CdC₅ONH₅Cl₂ (C2/c) by r2SCAN+rVV10 shifted to the HSE06 gap -> static index of refraction (electronic only) 1.79, ε∞ 3.19, 589 nm refractive index 1.83, static electronic birefringence 0.273, 589 nm birefringence 0.312, constringence 27